Task: estimate the r²SCAN+U result for Ba3Hf2VO9 (C2/m).
Answer: phonon contribution to the entropy (T = 50 K) 26 J/(mol K), phonon contribution to the entropy (T = 100 K) 98 J/(mol K), phonon contribution to the entropy (T = 200 K) 242 J/(mol K), phonon contribution to the entropy (T = 298 K) 356 J/(mol K), phonon contribution to the entropy (T = 600 K) 590 J/(mol K) and phonon contribution to the entropy (T = 1000 K) 774 J/(mol K)

Task: estimate the PBEsol+DMFT result for Cr2Ni2PdPt (P4/mmm, No. 123) (remark: not the ground state).
Answer: γel 37.296 mJ/(mol K²)

Q: What does PBEsol+DMFT give for Co3NiCu2 (P-6m2)?
A: The γel is 58.008 mJ/(mol K²).

Q: What does r2SCAN give for Sc3Co4P4 (Immm)?
A: The energy above the ground-state hull is 34 meV/atom, the atomisation energy per atom is 5.11 eV per atom, the N(EF) is 0.37 per eV per atom, the bare Sommerfeld coefficient is 9.6 mJ/(mol K²) and the volumetric mass density is 5.71 g/cm^3.